Simulation summary

Compound, Symmetry, Functional, States at the Fermi level [per eV per atom]
Ti6In2S, P-62m, r²SCAN, 0.66
Sc6Rh5Pt, Cmmm, r²SCAN, 0.43
Ti2Ta4C3As3, C2/c, r²SCAN, 0.22
La2ScNiIr2Sn3, Amm2, r²SCAN, 0.46
TiWTc, Cmcm, r²SCAN, 0.41
SrZn3Al2, Cmcm, r²SCAN, 0.23
ThPd5Cu2, I4/mmm, r²SCAN, 0.22
Ti3Te3S, P2_1/m, r²SCAN, 0.44
Ta6Nb5Al, Immm, r²SCAN, 1.12
SrCaZn2Ge2, P-3m1, r²SCAN, 0.11
Mg4InGa5, P4/mmm, r²SCAN, 0.34
LuAuGe, P6_3mc, r²SCAN, 0.11